Simulation summary

Eu₃Cu₂Zn₂P₄ [P3̄m1] by r2SCAN => E above hull 0.0 meV atom⁻¹, E_coh 3.76 eV/atom, DOS at E_F 0.26 per eV per atom, unrenormalized Sommerfeld coefficient γ_0 6.8 mJ/(mol K²), ρ 6.48 g/cm3